First-principles data

When monoclinic Ca3MnO4 (C2/m) is calculated with r2SCAN+U, the isochoric heat capacity (50 K) is 17.6 J/(mol K), the isochoric heat capacity (100 K) is 68.8 J/(mol K), the isochoric heat capacity (200 K) is 140.0 J/(mol K), the isochoric heat capacity (298 K) is 168.0 J/(mol K), the isochoric heat capacity (600 K) is 191.2 J/(mol K) and the isochoric heat capacity (1000 K) is 196.0 J/(mol K).
We ran DFT (r2SCAN) on orthorhombic BaCCuF2O3 (Pbcm) and found that its vibrational entropy (50 K) is 16.8 J/(mol K), its vibrational entropy (100 K) is 56.0 J/(mol K), its vibrational entropy (200 K) is 128.0 J/(mol K), its vibrational entropy (298 K) is 181.6 J/(mol K), its vibrational entropy (600 K) is 294.4 J/(mol K) and its vibrational entropy (1000 K) is 388.0 J/(mol K).